First-principles data

Q: What does DFT-r2SCAN give for Ag$_2$GeO$_3$ (space group Cmc2$_1$)?
A: The M$_{tot}$ is 0.00 μB per formula unit.

Q: What does WC give for La$_2$TiCoO$_6$ (space group Fm$\bar{3}$m) (remark: another spin order may be lower)?
A: The magnetic moment per formula unit is 1.00 μB.

Task: estimate the vdW-DF3-opt2 result for 3R-TaS$_2$ (space group R3m).
Answer: magnetic moment per formula unit 0.00 μB

Task: estimate the DFT-r2SCAN result for ScZr8In (space group P21/m).
Answer: magnetic moment per formula unit 0.00 μB

Task: estimate the DFT-r2SCAN result for Ti$_7$W$_6$O$_{30}$ (space group P3) (remark: the magnetic order is undecided).
Answer: magnetic moment 1.69 μB per formula unit

Q: What does DFT-r2SCAN give for La$_2$Y$_2$In$_3$ (space group Cmmm)?
A: The total spin moment is 0.00 μB per formula unit.

Q: What does DFT-r2SCAN give for La$_2$Zn$_2$I (space group R$\bar{3}$m)?
A: The total magnetic moment is 0.00 μB/formula unit.

Task: estimate the r²SCAN+U result for Fe$_{10}$O$_{11}$F$_9$ (space group P1).
Answer: total magnetic moment per formula unit 0.00 μB

Task: estimate the r²SCAN+rVV10 result for β-K2SO4-type Cs$_2$SeO$_4$.
Answer: total magnetic moment 0.00 μB per formula unit

Q: What does vdW-DF-cx give for corundum-type V$_2$O$_3$ (space group R$\bar{3}$c)?
A: The total spin moment is 2.21 μB/formula unit.

Task: estimate the DFT-r2SCAN result for Ta$_2$NbSnC$_2$ (space group P6$_3$/mmc).
Answer: net moment per formula unit 0.00 μB

Q: What does DFT (LDA) give for TiIrBe$_2$ (space group Fm$\bar{3}$m)?
A: The total spin moment is 0.00 μB/formula unit.

Q: What does r²SCAN+rVV10 give for NaAlS$_2$ (space group I$\bar{4}$2d)?
A: The magnetic moment is 0.00 μB/formula unit.

Q: What does r²SCAN+SOC give for CoCu$_5$ (space group C2/m) (remark: other calculations of this phase find no net moment)?
A: The net magnetic moment is 1.84 μB/formula unit.

Task: estimate the r²SCAN+U+rVV10 result for Ta$_2$VO$_7$ (space group Pnma) (remark: the magnetic order is undecided).
Answer: magnetic moment per formula unit 1.0 μB

Q: What does DFT-r2SCAN give for Cr$_2$Ni$_9$Cu (space group P4/mmm)?
A: The total spin moment is 3.23 μB/formula unit.

Task: estimate the DFT-r2SCAN result for CuPdO$_2$ (space group Pmm2).
Answer: total magnetic moment 0.00 μB per formula unit

Q: What does PBEsol+SOC give for Sc$_2$TiZn$_3$ (space group Cmmm) (remark: another spin order may be lower)?
A: The total spin moment is 0.80 μB/formula unit.

Task: estimate the DFT (LDA) result for Mn$_2$PdNiSb$_2$ (space group R3m) (remark: another spin order may be lower).
Answer: total magnetic moment per formula unit 8.01 μB

Task: estimate the r²SCAN+U result for BaSr$_7$Mn$_2$Ti$_6$O$_{24}$ (space group Amm2).
Answer: total spin moment 0.00 μB per formula unit

Q: What does DFT-r2SCAN give for Ba2AgO3Br (space group Cmcm)?
A: The total magnetic moment per formula unit is 0.00 μ_B.

Q: What does r²SCAN+rVV10 give for chalcopyrite ZnGeP2 (space group I-42d)?
A: The magnetic moment per formula unit is 0.00 μB.

Task: estimate the r²SCAN+rVV10 result for Ba$_2$ZnO$_2$Te (space group P4/mmm).
Answer: M$_{tot}$ 0.00 μB per formula unit

Task: estimate the DFT-PBE result for Fe$_8$P (space group R$\bar{3}$).
Answer: net magnetic moment 17.55 μB per formula unit